Simulation summary

compound  space group  method  result
GaAlN2  C2/m  DFT-r2SCAN  cell volume 187.9 Å³; number of atoms in the cell 16
MnSO4  Cmcm  PET-OMat-S (machine-learned potential)  unit cell volume 303.1 Å³; number of atoms in the cell 24
NbPtGe  Pnma  DFT-r2SCAN  unit cell volume (Z = 4) 192.4 Å³
Cs3AsSe3  P213  HSE06+D3  unit cell volume 1100 Å³; number of atoms in the cell 28; volume per atom 39.27 Å³
Hf2ZrTiS4Se4  C2/m  r²SCAN+D3(BJ)  unit-cell volume 555.5 Å³; number of formula units Z 2; volume per atom 23.15 Å³
MgAg12In6  R-3  DFT-r2SCAN  unit-cell volume (hexagonal axes) 1141 Å³; number of formula units Z 3
K4Au4SeS7  Imm2  MACE-MPA-0 (machine-learned potential)  unit cell volume 874.2 Å³; number of formula units Z 2
BaPd3Zn2  P6/mmm  DFT-r2SCAN  cell volume 113.6 Å³; number of formula units Z 1; volume per atom 18.94 Å³
Ru2Ni  I4/mmm  DFT-r2SCAN  volume of the conventional unit cell (Z = 2) 75.82 Å³
Lu4O5S  P-3m1  rev-vdW-DF2  volume of the conventional unit cell (Z = 1) 140.6 Å³; volume per atom 14.06 Å³
YAu2Ga2  P4/nmm  SevenNet-0 (machine-learned potential)  conventional cell volume (10 atoms) 202.0 Å³
Fe3Co  Cmmm  DFT (LDA)  unit cell volume 83.36 Å³; number of formula units Z 2
AuSbF2  C2  r²SCAN+rVV10  volume of the unit cell (Z = 36) 2536 Å³; volume per atom 17.61 Å³
TiW3S7Se  P3m1  rev-vdW-DF2  unit-cell volume (12 atoms) 221.4 Å³; volume per atom 18.45 Å³
Hf2FeIn  P4/mmm  DFT-PBEsol  unit cell volume (4 atoms) 72.18 Å³
cubic LaGaO3  -  DFT-r2SCAN  volume of the conventional unit cell 58.52 Å³; number of formula units Z 1; volume per atom 11.70 Å³